First-principles data

Compound & Space group & Method & Remark & Result \\
\hline
Mg3Mn2N4 & P1 & DFT-r2SCAN & - & largest atom-resolved magnetic moment 2.87 μ_B; J$_s$ 0.00 T; magnetic energy difference ΔE = E$_{other}$ − E$_{FM}$ (lowest-energy other order) -131 meV per magnetic atom \\
Mn$_5$Pd$_4$Sn$_3$ & I4/mmm & DFT-r2SCAN & the magnetic order is undecided & largest atom-resolved magnetic moment 4.22 μ_B; J$_s$ 0.25 T; unsigned degree of spin polarisation at E$_F$ 8 %; magnetic energy difference ΔE = E$_{other}$ − E$_{FM}$ (lowest-energy other order) -109 meV per magnetic atom \\
FeBe$_2$ & P6$_3$/mmc & DFT-r2SCAN & - & largest atom-resolved magnetic moment 2.47 μ_B; J$_s$ 0.97 T; unsigned degree of spin polarisation at E$_F$ 14 %; magnetic energy difference ΔE = E$_{other}$ − E$_{FM}$ (lowest-energy other order) 57 meV per magnetic atom \\
Sr$_{23}$Ca$_8$CrO$_{32}$ & P4/mmm & r2SCAN0 & the magnetic order is undecided & largest atom-resolved magnetic moment 3.38 μ_B; J$_s$ 0.05 T \\